With GGA-PBE, we obtain for B2 RuNb (Pm-3m) a unit cell volume of 31.97 Å³, a number of formula units Z of 1 and a volume per atom of 15.98 Å³.
With optB88-vdW, we obtain for Al₃NiIr₂Ti₃ (P6̄2m) a unit cell volume of 135.3 Å³ and a number of formula units Z of 1.